First-principles data

Crystal, Symmetry, Method, "Theoretical electronic gap E_g in the Hubbard-I treatment, where it is closed or a 4f state defines it [eV]"
Cu2La5Mg2Sm3, F-43m, PBEsol with Hubbard-I f levels, 0.0